DFT results

Formula & Symmetry & Functional & Result \\
\hline
ZnPt₆Fe & P4/mmm, no. 123 & r2SCAN & Fe-3d N(EF) per eV per Fe atom 0.45; Pt-5d N(EF) per eV per Pt atom 0.79; Zn-3d N(EF) per eV per Zn atom 0.012 \\
BaLa2Cu6 & P6/mmm & r2SCAN & Ba-5d N(EF) per eV per Ba atom 0.66; La-5d N(EF) per eV per La atom 1.13; La-4f N(EF) per eV per La atom 0.11; Cu-3d N(EF) per eV per Cu atom 0.062 \\
ordered Ta₀.₆₂₅Nb₀.₃₇₅ & P4/mmm, no. 123 & r2SCAN & Ta-5d N(EF) per eV per Ta atom 1.08; Nb-4d N(EF) per eV per Nb atom 1.17 \\
IrSc₂Si₂ & C2/m, no. 12 & r2SCAN & Sc-3d N(EF) per eV per Sc atom 0.79; Ir-5d N(EF) per eV per Ir atom 0.41; Si-3p N(EF) per eV per Si atom 0.18 \\
Au₂PdTa & P2₁/m, no. 11 & r2SCAN & Ta-5d N(EF) per eV per Ta atom 1.02; Pd-4d N(EF) per eV per Pd atom 0.22; Au-5d N(EF) per eV per Au atom 0.11 \\
CrAl7 & Fm-3m & r2SCAN & Cr-3d N(EF) per eV per Cr atom 0.52; Al-3p N(EF) per eV per Al atom 0.25 \\
InZnAu₄Cu₂ & R3̄m, no. 166 & r2SCAN & Cu-3d N(EF) per eV per Cu atom 0.10; Au-5d N(EF) per eV per Au atom 0.072; Zn-3d N(EF) per eV per Zn atom 0.006; In-5s N(EF) per eV per In atom 0.13; In-5p N(EF) per eV per In atom 0.38 \\
Al₂PtRhTi₂ & P6̄m2, no. 187 & r2SCAN & Ti-3d N(EF) per eV per Ti atom 0.92; Rh-4d N(EF) per eV per Rh atom 0.38; Pt-5d N(EF) per eV per Pt atom 0.23; Al-3p N(EF) per eV per Al atom 0.34 \\
Pt₁₂NbMg₃ & P4/mmm, no. 123 & r2SCAN & Nb-4d N(EF) per eV per Nb atom 0.36; Pt-5d N(EF) per eV per Pt atom 0.77 \\
InPd₂Sc₂ & P4/mbm, no. 127 & r2SCAN & Sc-3d N(EF) per eV per Sc atom 0.56; Pd-4d N(EF) per eV per Pd atom 0.090; In-5s N(EF) per eV per In atom 0.029; In-5p N(EF) per eV per In atom 0.45 \\